Calculated properties

Al₂Sc₅N₇ (R3̄m) by PET-MAD-S 1.6 (machine-learned potential) -> volume of the conventional unit cell (hexagonal axes) 436.7 Å³, number of atoms in the cell 42
Bi₂RhHo₆ (P6̄2m) by r2SCAN+rVV10 -> volume of the conventional unit cell (9 atoms) 243.1 Å³, volume per atom 27.01 Å³
A15 PbNb₃ by DFT (r2SCAN) -> volume of the conventional unit cell 153.1 Å³, number of formula units Z 2
InSc₃N₄ (Cmmm) by SevenNet-0 (machine-learned potential) -> volume of the conventional unit cell (16 atoms) 188.8 Å³, volume per atom 11.80 Å³
Pd4Pt2Si3 (Amm2) by DFT (PBE) -> volume of the conventional unit cell 263.1 Å³, number of formula units Z 2
Au₆RhMg₅ (Immm) by DFT (r2SCAN) -> volume of the conventional unit cell (Z = 2) 407.3 Å³
C₁₀H₁₂N₄O₂SZn (P1̄) by r2SCAN+rVV10 -> volume of the conventional unit cell 573.0 Å³, number of formula units Z 2
rock salt CdTe (Fm3̄m) by PET-OMat-S (machine-learned potential) -> volume of the conventional unit cell (8 atoms) 230.9 Å³
SnZrPb₂O₆ (R3m) by DFT (PBE) -> volume of the conventional unit cell (hexagonal axes) 440.5 Å³, number of formula units Z 3
Sr4Ga6O12S (I-43m) by AM05 -> volume of the conventional unit cell 866.2 Å³, number of formula units Z 2, volume per atom 18.83 Å³
BiBO₃ (P2₁3) by DFT (r2SCAN) -> volume of the conventional unit cell 269.8 Å³, number of formula units Z 4, volume per atom 13.49 Å³
AgK₅O₂Te (P4/mmm) by DFT (r2SCAN) -> volume of the conventional unit cell (9 atoms) 268.9 Å³
AgSbS (Pmn21) by DFT (r2SCAN) -> volume of the conventional unit cell (Z = 2) 140.5 Å³
Fe3NiSi4 (R3) by SevenNet-0 (machine-learned potential) -> volume of the conventional unit cell (hexagonal axes) 266.1 Å³, number of atoms in the cell 24
BaB₆ (Pm3̄m) by BLYP -> volume of the conventional unit cell 79.73 Å³, number of formula units Z 1
PtRbCsAs₂ (Cmcm) by DFT (r2SCAN) -> volume of the conventional unit cell (20 atoms) 661.8 Å³